Calculated properties

## monoclinic C<sub>6</sub>N<sub>4</sub> [P2<sub>1</sub>/c]
r2SCAN+D3(BJ) results
unit cell volume: 301.7 Å³
number of formula units Z: 2

## monoclinic In<sub>3</sub>GaSe<sub>3</sub>S [Cm]
r2SCAN+D3(BJ) results
conventional cell volume: 440.4 Å³
number of formula units Z: 2
volume per atom: 27.52 Å³